DFT results

Formula	Space group	Functional	Result
CsS2Y	R3m, #160	rSCAN	unit-cell volume (hexagonal axes, Z = 3) 349.4 Å³
Al2Cu4In2S6SeTe	P1, #1	HSE06	unit-cell volume 342.3 Å³; number of atoms in the cell 16
Cd5MgTe7Zn	Cm, #8	r²SCAN	unit-cell volume (28 atoms) 952.2 Å³
CHf2Mg	P63/mmc, #194	PET-MAD-S 1.6 (machine-learned potential)	unit-cell volume (8 atoms) 144.0 Å³; volume per atom 18.00 Å³
In2RhSc3	P4/mmm, #123	HISS	unit-cell volume (6 atoms) 122.5 Å³; volume per atom 20.42 Å³
Ti3Cu4Si2	P-62m	MACE-MPA-0 (machine-learned potential)	unit-cell volume 125.0 Å³; number of atoms in the cell 9; volume per atom 13.89 Å³
Ni2P2Sr	I4/mmm, #139	r²SCAN	unit-cell volume 168.1 Å³; number of atoms in the cell 10
In6NbSbTe4	C2/m, #12	HSEsol	unit-cell volume 658.8 Å³; number of atoms in the cell 24
GeNi2	Pmmn, #59	PBEsol	unit-cell volume 69.69 Å³; number of atoms in the cell 6
AsBaFTe2	C2/m, #12	rVV10	unit-cell volume (Z = 4) 602.9 Å³
ZnGeO3	Amm2	r2SCAN+D3(BJ)-ATM	unit-cell volume (10 atoms) 140.8 Å³; volume per atom 14.08 Å³
Pb8S2Se5Te	I4/mmm, #139	r²SCAN	unit-cell volume (32 atoms) 945.4 Å³
LaMoN3	Pmc21	LAK	unit-cell volume 148.9 Å³; number of atoms in the cell 10; volume per atom 14.89 Å³
calcite-type FeBO3	R-3c	LAK	unit-cell volume (hexagonal axes) 275.1 Å³; number of formula units Z 6
CaGa2H2Sb	P1, #1	r²SCAN	unit-cell volume (Z = 2) 232.0 Å³
4H-S2Sn	-	vdW-DF-cx	unit-cell volume 136.6 Å³; number of atoms in the cell 6
Au5SrZn	I-4m2, #119	BLYP	unit-cell volume 307.8 Å³; number of formula units Z 2; volume per atom 21.99 Å³
Mo4P3Te2	R3m, #160	r2SCAN+D4	unit-cell volume (hexagonal axes) 480.9 Å³; number of atoms in the cell 27; volume per atom 17.81 Å³
Cu17Fe4Pd7	P4/mmm, #123	PBE	unit-cell volume 361.8 Å³; number of formula units Z 1
AsAuMg	P63mc, #186	r2SCAN-L	unit-cell volume 119.6 Å³; number of formula units Z 2
Cs2O4Ru	Pnma, #62	r²SCAN	unit-cell volume 633.9 Å³; number of formula units Z 4
BiCu5Y2	Amm2, #38	r²SCAN	unit-cell volume 2994 Å³; number of atoms in the cell 160
AlB2InP4	P3m1, #156	PET-MAD-S 1.6 (machine-learned potential)	unit-cell volume 135.5 Å³; number of formula units Z 1; volume per atom 16.93 Å³
AlAs2Ga2Sb	Cm, #8	PBEsol	unit-cell volume (Z = 2) 296.1 Å³; volume per atom 24.67 Å³
PtTe	R-3m, #166	r2SCAN+D4	unit-cell volume (hexagonal axes, Z = 6) 276.4 Å³; volume per atom 23.03 Å³
Au3Pd3V2	Fmmm, #69	r²SCAN	unit-cell volume (Z = 4) 508.0 Å³
Fe3Pd8	C2/m, #12	r²SCAN	unit-cell volume 315.9 Å³; number of formula units Z 2
AgCl4CuZn	Cmcm, #63	r²SCAN	unit-cell volume (Z = 4) 631.4 Å³
PdScSi	P63/mmc, #194	N12	unit-cell volume (6 atoms) 94.62 Å³; volume per atom 15.77 Å³
Sn2V	P6222, #180	PBEsol	unit-cell volume 171.7 Å³; number of formula units Z 3
PS3Y4	Pm-3m, #221	LDA	unit-cell volume 161.6 Å³; number of atoms in the cell 8
Ge2Ir2Sr	I4/mmm, #139	r2SCAN+rVV10	unit-cell volume 187.6 Å³; number of formula units Z 2; volume per atom 18.76 Å³